Calculated properties

In3GaSb4 in R-3m was studied in MACE-MPA-0 (machine-learned potential), where its volume equals 27.4 Å^3/atom.

Within r²SCAN, orthorhombic HfNbSi₂ (hafnium niobium silicide) in Pmc2₁ is found to have an elastic modulus c44 of 96.8 GPa, an elastic modulus c55 of 144 GPa and an elastic modulus c66 of 102 GPa.